Within r2SCAN, Hf2TiNi2Pd2As4 [Pm, monoclinic] is found to have an energy above the convex hull of 45 meV atom⁻¹, an E_coh per atom of 4.98 eV atom⁻¹, a N(EF) of 0.13 per eV per atom, a band-structure Sommerfeld coefficient γ_band of 3.4 mJ/(mol K²), a mass density of 9.48 g/cm3 and an E_form (SOC) of -0.764 eV atom⁻¹.
Sr2Pt3Al4Si [P-4m2, tetragonal] was studied in r2SCAN, where its energy above the convex hull equals 112 meV atom⁻¹, its E_coh per atom equals 4.85 eV atom⁻¹, its N(EF) equals 0.46 per eV per atom, its band-structure Sommerfeld coefficient γ_band equals 10.8 mJ/(mol K²), its mass density equals 7.55 g/cm3 and its E_form (SOC) equals -0.866 eV atom⁻¹.
Within r²SCAN+U, Mn5(PO4)2(P2O7)2 [P21/c] is found to have an energy above the convex hull of 43 meV atom⁻¹, a N(EF) of 0.11 per eV per atom, a band-structure Sommerfeld coefficient γ_band of 8.6 mJ/(mol K²) and a mass density of 3.09 g/cm3.
Within PBEsol+DMFT, BaTiAs2 [P63/mmc, hexagonal] is found to have an electronic heat capacity coefficient of 2.292 mJ/(mol K²).
Within r2SCAN, V6RhGa [Pm-3] is found to have an energy above the convex hull of 15 meV atom⁻¹, an E_coh per atom of 4.84 eV atom⁻¹, a N(EF) of 0.99 per eV per atom, a band-structure Sommerfeld coefficient γ_band of 18.64 mJ/(mol K²) and a mass density of 7.43 g/cm3.
NbCoRuAl [F-43m, cubic] was studied in r2SCAN, where its energy above the convex hull equals 64 meV atom⁻¹, its E_coh per atom equals 5.80 eV atom⁻¹, its N(EF) equals 0.34 per eV per atom, its band-structure Sommerfeld coefficient γ_band equals 3.24 mJ/(mol K²) and its mass density equals 8.31 g/cm3.
Within r2SCAN, ordered Mg2.5Zn0.5Au2 [P4/mmm, tetragonal] is found to have an energy above the convex hull of 23 meV atom⁻¹, an E_coh per atom of 2.88 eV atom⁻¹, a N(EF) of 0.26 per eV per atom, a band-structure Sommerfeld coefficient γ_band of 3.10 mJ/(mol K²), a mass density of 9.27 g/cm3 and an E_form (SOC) of -0.513 eV atom⁻¹.
NaSr2PuO6 [P21/c, monoclinic] was studied in r2SCAN, where its isochoric heat capacity CV at T = 50 K equals 44 J/(mol K), its isochoric heat capacity CV at T = 100 K equals 102 J/(mol K), its isochoric heat capacity CV at T = 200 K equals 174 J/(mol K), its isochoric heat capacity CV at T = 298 K equals 206 J/(mol K), its isochoric heat capacity CV at T = 600 K equals 237 J/(mol K) and its isochoric heat capacity CV at T = 1000 K equals 245 J/(mol K).
ordered In0.25Ga1.75O3 [P-1, triclinic] was studied in r2SCAN, where its vibrational contribution to the entropy at 50 K equals 4.0 J/(mol K), its vibrational contribution to the entropy at 100 K equals 19.0 J/(mol K), its vibrational contribution to the entropy at 200 K equals 55.5 J/(mol K), its vibrational contribution to the entropy at 298 K equals 88.5 J/(mol K), its vibrational contribution to the entropy at 600 K equals 161.5 J/(mol K) and its vibrational contribution to the entropy at 1000 K equals 222.0 J/(mol K).
Zr2Ag3In3 [Pmmm] was studied in r2SCAN, where its energy above the convex hull equals 70 meV atom⁻¹, its E_coh per atom equals 3.60 eV atom⁻¹, its N(EF) equals 0.58 per eV per atom, its band-structure Sommerfeld coefficient γ_band equals 10.96 mJ/(mol K²) and its mass density equals 8.65 g/cm3.
MgTiAu2 [Fm-3m, cubic] was studied in r2SCAN, where its energy above the convex hull equals 42 meV atom⁻¹, its E_coh per atom equals 3.81 eV atom⁻¹, its N(EF) equals 0.62 per eV per atom, its band-structure Sommerfeld coefficient γ_band equals 5.88 mJ/(mol K²), its mass density equals 11.3 g/cm3 and its E_form (SOC) equals -0.530 eV atom⁻¹.
Within r2SCAN, Ca8MgCu2 [C2/m] is found to have an energy above the convex hull of 67 meV atom⁻¹, an E_coh per atom of 2.38 eV atom⁻¹, a N(EF) of 0.73 per eV per atom, a band-structure Sommerfeld coefficient γ_band of 18.9 mJ/(mol K²) and a mass density of 2.14 g/cm3.
Within r²SCAN, harmonic, LaIrGe3 [I4mm] is found to have a r2SCAN vibrational entropy at 298 K of 184.0 J/(mol K), a r2SCAN maximum zone-center phonon frequency without the nonanalytic correction of 252 cm-1, a r2SCAN most negative phonon frequency (0 if no imaginary modes) of 0 cm-1, a r2SCAN frequency of the lowest optical mode at Γ (negative values denote imaginary frequencies) of 93 cm-1, a r²SCAN mean phonon frequency of 145 cm-1 and a r2SCAN zero-point vibrational energy of 27.0 meV atom⁻¹.
SrLa7Mn8O24 [Pm-3m, cubic] was studied in r²SCAN+U, where its energy above the convex hull equals 27 meV atom⁻¹, its N(EF) equals 0.07 per eV per atom, its band-structure Sommerfeld coefficient γ_band equals 6.8 mJ/(mol K²) and its mass density equals 6.61 g/cm3.
K2Cr3As3 [Amm2, orthorhombic] was studied in r2SCAN, where its energy above the convex hull equals 0.0 meV atom⁻¹, its E_coh per atom equals 3.05 eV atom⁻¹, its N(EF) equals 0.21 per eV per atom, its band-structure Sommerfeld coefficient γ_band equals 4.00 mJ/(mol K²) and its mass density equals 3.97 g/cm3.
Within r2SCAN, La4NiB14 [P4/mnc, tetragonal] is found to have an energy above the convex hull of 85 meV atom⁻¹, an E_coh per atom of 6.15 eV atom⁻¹, a N(EF) of 0.16 per eV per atom, a band-structure Sommerfeld coefficient γ_band of 7.2 mJ/(mol K²) and a mass density of 5.73 g/cm3.
Co3Ge [Pm-3m, cubic] was studied in PBEsol+DMFT, where its electronic heat capacity coefficient equals 48.20 mJ/(mol K²).
Within r2SCAN, Ni12Pd2Si7 [P-6] is found to have an energy above the convex hull of 47 meV atom⁻¹, an E_coh per atom of 5.12 eV atom⁻¹, a N(EF) of 0.33 per eV per atom, a band-structure Sommerfeld coefficient γ_band of 16.2 mJ/(mol K²) and a mass density of 7.82 g/cm3.
Within PBEsol+DMFT, TiW2 [I4/mmm, tetragonal] is found to have an electronic heat capacity coefficient of 7.401 mJ/(mol K²).
Within r2SCAN, AuTl2 [I4/mcm, tetragonal] is found to have an energy above the convex hull of 21 meV atom⁻¹, an E_coh per atom of 2.57 eV atom⁻¹, a N(EF) of 0.34 per eV per atom, a band-structure Sommerfeld coefficient γ_band of 2.40 mJ/(mol K²), a mass density of 13.1 g/cm3 and an E_form (SOC) of -0.005 eV atom⁻¹.
Within r2SCAN, Na3Y2MnSe6 [C2/m, monoclinic] is found to have an energy above the convex hull of 41 meV atom⁻¹, an E_coh per atom of 4.11 eV atom⁻¹, a N(EF) of 0.16 per eV per atom, a band-structure Sommerfeld coefficient γ_band of 4.4 mJ/(mol K²) and a mass density of 4.41 g/cm3.
LaMnSbO6 [P312, trigonal] was studied in r²SCAN+U, where its isochoric heat capacity CV at T = 50 K equals 26.1 J/(mol K), its isochoric heat capacity CV at T = 100 K equals 64.8 J/(mol K), its isochoric heat capacity CV at T = 200 K equals 127.8 J/(mol K), its isochoric heat capacity CV at T = 298 K equals 166.5 J/(mol K), its isochoric heat capacity CV at T = 600 K equals 206.1 J/(mol K) and its isochoric heat capacity CV at T = 1000 K equals 217.8 J/(mol K).
Within PBEsol+DMFT, the (10-10) surface of Ca2RhZn3 [P63/mmc] (4.6 Å film) is found to have an electronic heat capacity coefficient of 8.052 mJ/(mol K²).
Within PBEsol+DMFT, Mn3Ir [I4/mmm, tetragonal] (+2.4% biaxial strain in the (001) plane) is found to have an electronic heat capacity coefficient of 42.64 mJ/(mol K²).
RhCo6Pd [Amm2] was studied in PBEsol+DMFT, where its electronic heat capacity coefficient equals 124.00 mJ/(mol K²).
defect chalcopyrite zinc aluminum selenide (ZnAl2Se4) was studied in r2SCAN, where its vibrational contribution to the entropy at 50 K equals 26.6 J/(mol K), its vibrational contribution to the entropy at 100 K equals 79.1 J/(mol K), its vibrational contribution to the entropy at 200 K equals 164.5 J/(mol K), its vibrational contribution to the entropy at 298 K equals 225.4 J/(mol K), its vibrational contribution to the entropy at 600 K equals 340.9 J/(mol K) and its vibrational contribution to the entropy at 1000 K equals 429.1 J/(mol K).
Co5Al2GeB2 [P4/mbm, tetragonal] was studied in r2SCAN, where its energy above the convex hull equals 35 meV atom⁻¹, its E_coh per atom equals 5.02 eV atom⁻¹, its N(EF) equals 0.30 per eV per atom, its band-structure Sommerfeld coefficient γ_band equals 7.1 mJ/(mol K²) and its mass density equals 7.32 g/cm3.
Within r²SCAN+rVV10, a-Se0.55S0.19Ge0.15As0.11 (remark: a learned potential made the glass) is found to have a vibrational entropy (300 K) of 4.70 k_B per atom and a ZPVE of 30.8 meV atom⁻¹.
Within r2SCAN, BiAlO3 [Pmc21, orthorhombic] is found to have an isochoric heat capacity CV at T = 50 K of 17.0 J/(mol K), an isochoric heat capacity CV at T = 100 K of 37.5 J/(mol K), an isochoric heat capacity CV at T = 200 K of 73.0 J/(mol K), an isochoric heat capacity CV at T = 298 K of 94.0 J/(mol K), an isochoric heat capacity CV at T = 600 K of 115.0 J/(mol K) and an isochoric heat capacity CV at T = 1000 K of 121.0 J/(mol K).
ordered Cd0.5Zn0.5O [P3m1, trigonal] was studied in r2SCAN, where its vibrational contribution to the entropy at 50 K equals 6.6 J/(mol K), its vibrational contribution to the entropy at 100 K equals 17.8 J/(mol K), its vibrational contribution to the entropy at 200 K equals 37.0 J/(mol K), its vibrational contribution to the entropy at 298 K equals 52.2 J/(mol K), its vibrational contribution to the entropy at 600 K equals 83.6 J/(mol K) and its vibrational contribution to the entropy at 1000 K equals 108.4 J/(mol K).
Ca3Pd2Cu7 [R-3m] was studied in r2SCAN, where its energy above the convex hull equals 64 meV atom⁻¹, its E_coh per atom equals 3.71 eV atom⁻¹, its N(EF) equals 0.42 per eV per atom, its band-structure Sommerfeld coefficient γ_band equals 11.8 mJ/(mol K²) and its mass density equals 6.61 g/cm3.
Pd2Ni [Immm] was studied in PBEsol+DMFT, where its electronic heat capacity coefficient equals 31.86 mJ/(mol K²).